Calculations on KCu2Cl4 (Fddd) with r²SCAN+rVV10 yield an energy above hull of 62 meV/atom, a cohesive energy of 3.20 eV/atom, a states at Fermi level of 0.80 per eV per atom, an unenhanced Sommerfeld coefficient of 13.16 mJ/(mol K²) and a density of 3.07 g/cm³.
Calculations on Cu1 Mg4 Zn1 (I422) with r2SCAN yield an energy above hull of 17 meV/atom, a cohesive energy of 2.12 eV/atom, a states at Fermi level of 0.30 per eV per atom, an unenhanced Sommerfeld coefficient of 4.32 mJ/(mol K²) and a density of 3.38 g/cm³.
With r2SCAN, we obtain for C1 Co1 Lu1 (P4_2/mmc) an energy above hull of 0.0 meV/atom, a states at Fermi level of 0.34 per eV per atom, an unenhanced Sommerfeld coefficient of 2.40 mJ/(mol K²) and a density of 9.55 g/cm³.
With r2SCAN, we obtain for Au4 Mg3 Zr1 (P4/mmm) an energy above hull of 24 meV/atom, a cohesive energy of 3.67 eV/atom, a states at Fermi level of 0.37 per eV per atom, an unenhanced Sommerfeld coefficient of 6.96 mJ/(mol K²), a density of 10.93 g/cm³ and a formation energy with spin-orbit coupling of -0.616 eV/atom.
Calculations on B10 Ir1 La2 (Pbam) with r2SCAN yield an energy above hull of 0.0 meV/atom, a cohesive energy of 6.59 eV/atom, a states at Fermi level of 0.16 per eV per atom, an unenhanced Sommerfeld coefficient of 4.8 mJ/(mol K²), a density of 6.78 g/cm³ and a formation energy with spin-orbit coupling of -0.677 eV/atom.
With r2SCAN, we obtain for Co1 In5 Pr1 (P4/mmm) an energy above hull of 7 meV/atom, a states at Fermi level of 0.33 per eV per atom, an unenhanced Sommerfeld coefficient of 5.39 mJ/(mol K²), a density of 8.01 g/cm³ and a net moment without 4f moments of 0.00 μB per formula unit.
With r2SCAN, we obtain for Fe2 Zn11 (I-43m) an energy above hull of 13 meV/atom, a cohesive energy of 1.97 eV/atom, a states at Fermi level of 0.33 per eV per atom, an unenhanced Sommerfeld coefficient of 10.1 mJ/(mol K²) and a density of 7.80 g/cm³.
With r2SCAN, we obtain for Nb2 Ta8 Ti1 (C2/m) an energy above hull of 29 meV/atom, a cohesive energy of 7.36 eV/atom, a states at Fermi level of 1.35 per eV per atom, an unenhanced Sommerfeld coefficient of 35.0 mJ/(mol K²), a density of 14.13 g/cm³ and a formation energy with spin-orbit coupling of 0.018 eV/atom.
Calculations on Ca1 Pt2 Sn2 (P2_1/m) with r2SCAN yield an energy above hull of 35 meV/atom, a cohesive energy of 4.80 eV/atom, a states at Fermi level of 0.39 per eV per atom, an unenhanced Sommerfeld coefficient of 4.60 mJ/(mol K²), a density of 9.87 g/cm³ and a formation energy with spin-orbit coupling of -0.780 eV/atom.
Calculations on Al1 Cu6 Zn1 (P-6m2) with r2SCAN yield an energy above hull of 1 meV/atom, a cohesive energy of 3.69 eV/atom, a states at Fermi level of 0.29 per eV per atom, an unenhanced Sommerfeld coefficient of 5.52 mJ/(mol K²) and a density of 8.21 g/cm³.
Calculations on Al2 Mg3 Pt1 Y3 (P-62m) with r2SCAN yield an energy above hull of 10 meV/atom, a cohesive energy of 3.94 eV/atom, a states at Fermi level of 0.62 per eV per atom, an unenhanced Sommerfeld coefficient of 13.23 mJ/(mol K²), a density of 4.74 g/cm³ and a formation energy with spin-orbit coupling of -0.566 eV/atom.
Calculations on Hf6AlSn (P4/mmm) with r2SCAN yield an energy above hull of 38 meV/atom, a cohesive energy of 5.88 eV/atom, a states at Fermi level of 0.75 per eV per atom, an unenhanced Sommerfeld coefficient of 14.24 mJ/(mol K²), a density of 12.12 g/cm³ and a formation energy with spin-orbit coupling of -0.248 eV/atom.
With r2SCAN, we obtain for ordered ScMg0.2Zn0.8 (P4/mmm) an energy above hull of 4 meV/atom, a cohesive energy of 3.10 eV/atom, a states at Fermi level of 0.85 per eV per atom, an unenhanced Sommerfeld coefficient of 4.02 mJ/(mol K²) and a density of 4.36 g/cm³.
With r2SCAN, we obtain for Cr1 Ge1 Rh2 (P4/mmm) an energy above hull of 86 meV/atom, a cohesive energy of 4.92 eV/atom, a states at Fermi level of 0.55 per eV per atom, an unenhanced Sommerfeld coefficient of 5.20 mJ/(mol K²) and a density of 9.91 g/cm³.
Calculations on MnNi4Pt5 (Pmmm) with r2SCAN yield an energy above hull of 32 meV/atom, a cohesive energy of 5.26 eV/atom, a states at Fermi level of 0.91 per eV per atom, an unenhanced Sommerfeld coefficient of 21.3 mJ/(mol K²), a density of 15.63 g/cm³ and a formation energy with spin-orbit coupling of -0.225 eV/atom.
Calculations on Co1 Ir1 Ni1 (Cmcm) with r2SCAN yield an energy above hull of 69 meV/atom, a cohesive energy of 5.45 eV/atom, a states at Fermi level of 1.02 per eV per atom, an unenhanced Sommerfeld coefficient of 7.23 mJ/(mol K²), a density of 14.2 g/cm³ and a formation energy with spin-orbit coupling of 0.045 eV/atom.
With r2SCAN, we obtain for Cd4 Li8 Sr1 (I4/mmm) an energy above hull of 14 meV/atom, a cohesive energy of 1.63 eV/atom, a states at Fermi level of 0.44 per eV per atom, an unenhanced Sommerfeld coefficient of 13.4 mJ/(mol K²) and a density of 3.48 g/cm³.
With r2SCAN, we obtain for Sc2Pt4InAl (P-3m1) an energy above hull of 45 meV/atom, a cohesive energy of 5.70 eV/atom, a states at Fermi level of 0.59 per eV per atom, an unenhanced Sommerfeld coefficient of 11.12 mJ/(mol K²), a density of 11.74 g/cm³ and a formation energy with spin-orbit coupling of -1.076 eV/atom.
Calculations on Cu2 La1 Pd1 (Cmcm) with r2SCAN yield an energy above hull of 58 meV/atom, a cohesive energy of 4.35 eV/atom, a states at Fermi level of 0.40 per eV per atom, an unenhanced Sommerfeld coefficient of 3.80 mJ/(mol K²) and a density of 8.38 g/cm³.
Calculations on Pd2AuBi2 (C2/m) with r2SCAN yield an energy above hull of 89 meV/atom, a cohesive energy of 3.39 eV/atom, a states at Fermi level of 0.44 per eV per atom, an unenhanced Sommerfeld coefficient of 5.25 mJ/(mol K²), a density of 12.78 g/cm³ and a formation energy with spin-orbit coupling of -0.094 eV/atom.
With r2SCAN, we obtain for LaPtO3 (P21/m) an energy above hull of 102 meV/atom, a cohesive energy of 5.76 eV/atom, a states at Fermi level of 0.23 per eV per atom, an unenhanced Sommerfeld coefficient of 2.75 mJ/(mol K²), a density of 8.74 g/cm³ and a formation energy with spin-orbit coupling of -2.146 eV/atom.
With r2SCAN, we obtain for Au3 Cu12 Pt1 (P4/mmm) an energy above hull of 0.0 meV/atom, a cohesive energy of 3.99 eV/atom, a states at Fermi level of 0.23 per eV per atom, an unenhanced Sommerfeld coefficient of 8.6 mJ/(mol K²), a density of 12.48 g/cm³ and a formation energy with spin-orbit coupling of -0.084 eV/atom.
With r²SCAN+rVV10, we obtain for Bi3 Fe2 La7 (Cmmm) an energy above hull of 157 meV/atom, a cohesive energy of 4.47 eV/atom, a states at Fermi level of 0.50 per eV per atom, an unenhanced Sommerfeld coefficient of 14.0 mJ/(mol K²), a density of 8.08 g/cm³ and a formation energy with spin-orbit coupling of -0.523 eV/atom.
Calculations on Am2 Ce1 P3 (Immm) with r²SCAN+rVV10 yield an energy above hull of 0.0 meV/atom, a cohesive energy of 4.87 eV/atom, a states at Fermi level of 1.02 per eV per atom, an unenhanced Sommerfeld coefficient of 14.40 mJ/(mol K²), a density of 8.26 g/cm³ and a formation energy with spin-orbit coupling of -1.547 eV/atom.